Calculated properties

## Ce₂ThO₆ (space group I4/mmm)
r2SCAN shifted to the HSE06 gap results
energy at which direct absorption first reaches 1 per micrometre: 3.53 eV
calculated absorption onset energy minus bandgap: 0.06 eV
energy at which direct absorption first reaches 10 per micrometre: 3.70 eV
absorption coefficient at 589 nm from direct transitions: 0.00 per μm
theoretical maximum power conversion efficiency of a 0.5 μm thick solar cell from direct absorption: 1.1 %

## low-temperature trithallium lead pentabromide
r2SCAN+rVV10 shifted to the HSE06 gap results
energy at which direct absorption first reaches 1 per micrometre: 3.75 eV
calculated absorption onset energy minus bandgap: 0.06 eV
energy at which direct absorption first reaches 10 per micrometre: 3.97 eV
absorption coefficient at 589 nm from direct transitions: 0.00 per μm
theoretical maximum power conversion efficiency of a 0.5 μm thick solar cell from direct absorption: 0.4 %

## Ba₃La₂(CO₃)₅F₂ (space group C2/m)
r2SCAN shifted to the HSE06 gap results
energy at which direct absorption first reaches 1 per micrometre: 6.73 eV
calculated absorption onset energy minus bandgap: 0.34 eV
energy at which direct absorption first reaches 10 per micrometre: 7.87 eV
absorption coefficient at 589 nm from direct transitions: 0.00 per μm
theoretical maximum power conversion efficiency of a 0.5 μm thick solar cell from direct absorption: 0.0 %

## strontium selenite (SrSeO₃) (space group P2₁/c)
r2SCAN shifted to the HSE06 gap results
energy at which direct absorption first reaches 1 per micrometre: 5.95 eV
calculated absorption onset energy minus bandgap: 0.05 eV
energy at which direct absorption first reaches 10 per micrometre: 6.11 eV
absorption coefficient at 589 nm from direct transitions: 0.00 per μm
theoretical maximum power conversion efficiency of a 0.5 μm thick solar cell from direct absorption: 0.0 %

## Cs3Hg2CdF9 (space group P-3m1)
r2SCAN shifted to the HSE06 gap results
energy at which direct absorption first reaches 1 per micrometre: 5.09 eV
calculated absorption onset energy minus bandgap: 1.89 eV
energy at which direct absorption first reaches 10 per micrometre: 5.55 eV
absorption coefficient at 589 nm from direct transitions: 0.00 per μm
theoretical maximum power conversion efficiency of a 0.5 μm thick solar cell from direct absorption: 0.3 %

## C₂H₈Mn₂N₂Se₂ (space group Pbca)
r2SCAN+rVV10 shifted to the HSE06 gap results
energy at which direct absorption first reaches 1 per micrometre: 4.01 eV
calculated absorption onset energy minus bandgap: 0.20 eV
energy at which direct absorption first reaches 10 per micrometre: 4.35 eV
absorption coefficient at 589 nm from direct transitions: 0.00 per μm
theoretical maximum power conversion efficiency of a 0.5 μm thick solar cell from direct absorption: 0.0 %

## C₁₂H₁₈N₂S₄ (space group P2₁/c)
r2SCAN+rVV10 shifted to the HSE06 gap results
energy at which direct absorption first reaches 1 per micrometre: 4.93 eV
calculated absorption onset energy minus bandgap: 0.05 eV
energy at which direct absorption first reaches 10 per micrometre: 5.20 eV
absorption coefficient at 589 nm from direct transitions: 0.00 per μm
theoretical maximum power conversion efficiency of a 0.5 μm thick solar cell from direct absorption: 0.0 %

## nickel tungstate (NiWO₄) (space group C2/m)
r2SCAN+U shifted to the HSE06 gap results
energy at which direct absorption first reaches 1 per micrometre: 4.90 eV
calculated absorption onset energy minus bandgap: 0.18 eV
energy at which direct absorption first reaches 10 per micrometre: 5.11 eV
absorption coefficient at 589 nm from direct transitions: 0.00 per μm
theoretical maximum power conversion efficiency of a 0.5 μm thick solar cell from direct absorption: 0.0 %

## cesium octahydrotriborate (CsB₃H₈) (space group Cmcm)
r2SCAN shifted to the HSE06 gap results
energy at which direct absorption first reaches 1 per micrometre: 7.42 eV
calculated absorption onset energy minus bandgap: 0.27 eV
energy at which direct absorption first reaches 10 per micrometre: 7.52 eV
absorption coefficient at 589 nm from direct transitions: 0.00 per μm
theoretical maximum power conversion efficiency of a 0.5 μm thick solar cell from direct absorption: 0.0 %

## Cs₂KCdF₅ (space group Immm)
r2SCAN shifted to the HSE06 gap results
energy at which direct absorption first reaches 1 per micrometre: 7.10 eV
calculated absorption onset energy minus bandgap: 1.00 eV
energy at which direct absorption first reaches 10 per micrometre: 7.71 eV
absorption coefficient at 589 nm from direct transitions: 0.00 per μm
theoretical maximum power conversion efficiency of a 0.5 μm thick solar cell from direct absorption: 0.0 %

## Cs₂NpBr₄Cl₂ (space group C2/m)
r2SCAN+rVV10 shifted to the HSE06 gap results
energy at which direct absorption first reaches 1 per micrometre: 3.87 eV
calculated absorption onset energy minus bandgap: 0.63 eV
energy at which direct absorption first reaches 10 per micrometre: 4.92 eV
absorption coefficient at 589 nm from direct transitions: 0.00 per μm
theoretical maximum power conversion efficiency of a 0.5 μm thick solar cell from direct absorption: 0.5 %

## K₂B₂Se₃O₁₀ (space group Pnma)
r2SCAN shifted to the HSE06 gap results
energy at which direct absorption first reaches 1 per micrometre: 5.68 eV
calculated absorption onset energy minus bandgap: 0.03 eV
energy at which direct absorption first reaches 10 per micrometre: 6.11 eV
absorption coefficient at 589 nm from direct transitions: 0.00 per μm
theoretical maximum power conversion efficiency of a 0.5 μm thick solar cell from direct absorption: 0.0 %

## BaBAsO5 (space group P3121)
r2SCAN shifted to the HSE06 gap results
energy at which direct absorption first reaches 1 per micrometre: 6.56 eV
calculated absorption onset energy minus bandgap: 0.74 eV
energy at which direct absorption first reaches 10 per micrometre: 7.30 eV
absorption coefficient at 589 nm from direct transitions: 0.00 per μm
theoretical maximum power conversion efficiency of a 0.5 μm thick solar cell from direct absorption: 0.0 %

## BaBeP₂O₇ (space group P-1)
r2SCAN shifted to the HSE06 gap results
energy at which direct absorption first reaches 1 per micrometre: 8.16 eV
calculated absorption onset energy minus bandgap: 0.43 eV
energy at which direct absorption first reaches 10 per micrometre: 8.77 eV
absorption coefficient at 589 nm from direct transitions: 0.00 per μm
theoretical maximum power conversion efficiency of a 0.5 μm thick solar cell from direct absorption: 0.0 %

## Mn(SO₄)₂·2H₂O (space group P-1)
r2SCAN+U+rVV10 shifted to the HSE06 gap results
energy at which direct absorption first reaches 1 per micrometre: 3.11 eV
calculated absorption onset energy minus bandgap: 0.05 eV
energy at which direct absorption first reaches 10 per micrometre: 3.32 eV
absorption coefficient at 589 nm from direct transitions: 0.00 per μm
theoretical maximum power conversion efficiency of a 0.5 μm thick solar cell from direct absorption: 3.4 %

## C₁₄H₁₀CoN₈O₂ (space group C2/m)
r2SCAN+rVV10 shifted to the HSE06 gap results
energy at which direct absorption first reaches 1 per micrometre: 4.57 eV
calculated absorption onset energy minus bandgap: 0.72 eV
energy at which direct absorption first reaches 10 per micrometre: 4.63 eV
absorption coefficient at 589 nm from direct transitions: 0.00 per μm
theoretical maximum power conversion efficiency of a 0.5 μm thick solar cell from direct absorption: 0.0 %

## TaO(PO4) (space group Pnma)
r2SCAN shifted to the HSE06 gap results
energy at which direct absorption first reaches 1 per micrometre: 4.65 eV
calculated absorption onset energy minus bandgap: 0.04 eV
energy at which direct absorption first reaches 10 per micrometre: 5.47 eV
absorption coefficient at 589 nm from direct transitions: 0.00 per μm
theoretical maximum power conversion efficiency of a 0.5 μm thick solar cell from direct absorption: 0.0 %

## KGd(SeO₄)₂ (space group P-3m1)
r2SCAN shifted to the HSE06 gap results
energy at which direct absorption first reaches 1 per micrometre: 6.28 eV
calculated absorption onset energy minus bandgap: 0.38 eV
energy at which direct absorption first reaches 10 per micrometre: 6.89 eV
absorption coefficient at 589 nm from direct transitions: 0.00 per μm
theoretical maximum power conversion efficiency of a 0.5 μm thick solar cell from direct absorption: 0.0 %

## PbBiIO₆ (space group P312)
r2SCAN shifted to the HSE06 gap+SOC results
energy at which direct absorption first reaches 1 per micrometre: 2.99 eV
calculated absorption onset energy minus bandgap: 0.31 eV
energy at which direct absorption first reaches 10 per micrometre: 3.46 eV
absorption coefficient at 589 nm from direct transitions: 0.00 per μm
theoretical maximum power conversion efficiency of a 0.5 μm thick solar cell from direct absorption: 4.5 %

## ordered Zn₂Zr₀.₅Ti₀.₅O₄ (space group C2/m)
r2SCAN shifted to the HSE06 gap results
energy at which direct absorption first reaches 1 per micrometre: 4.07 eV
calculated absorption onset energy minus bandgap: 0.53 eV
energy at which direct absorption first reaches 10 per micrometre: 4.51 eV
absorption coefficient at 589 nm from direct transitions: 0.00 per μm
theoretical maximum power conversion efficiency of a 0.5 μm thick solar cell from direct absorption: 0.0 %

## C16H10O5 (space group Pc)
r2SCAN+rVV10 shifted to the HSE06 gap results
energy at which direct absorption first reaches 1 per micrometre: 4.62 eV
calculated absorption onset energy minus bandgap: 0.33 eV
energy at which direct absorption first reaches 10 per micrometre: 4.68 eV
absorption coefficient at 589 nm from direct transitions: 0.00 per μm
theoretical maximum power conversion efficiency of a 0.5 μm thick solar cell from direct absorption: 0.0 %

## TlGeClF6 (space group P1)
r2SCAN shifted to the HSE06 gap results
energy at which direct absorption first reaches 1 per micrometre: 2.97 eV
calculated absorption onset energy minus bandgap: 0.21 eV
energy at which direct absorption first reaches 10 per micrometre: 3.89 eV
absorption coefficient at 589 nm from direct transitions: 0.00 per μm
theoretical maximum power conversion efficiency of a 0.5 μm thick solar cell from direct absorption: 5.1 %

## MgTe2O5 (space group Pbcn)
r2SCAN shifted to the HSE06 gap results
energy at which direct absorption first reaches 1 per micrometre: 3.86 eV
calculated absorption onset energy minus bandgap: 0.49 eV
energy at which direct absorption first reaches 10 per micrometre: 4.12 eV
absorption coefficient at 589 nm from direct transitions: 0.00 per μm
theoretical maximum power conversion efficiency of a 0.5 μm thick solar cell from direct absorption: 0.5 %